DFT results

1. BaZr2O5 in C2/m: r2SCAN meta-GGA conventional cell volume 732.0 Å³, number of formula units Z 6
2. ZrMoSi2 in Pmc21: DFT-LDA conventional cell volume (8 atoms) 122.5 Å³, volume per atom 15.32 Å³
3. Cs2InSe2I in I-4m2: r²SCAN+rVV10 conventional cell volume (Z = 2) 439.6 Å³
4. Al4SbAs3 in P-43m: GFN1-xTB (tight binding) conventional cell volume (8 atoms) 180.9 Å³